Computed values

* TiRhNi2O6 (space group R3, No. 146): r2SCAN+U volume of the conventional unit cell (hexagonal axes) 302.7 Å³, number of formula units Z 3, volume per atom 10.09 Å³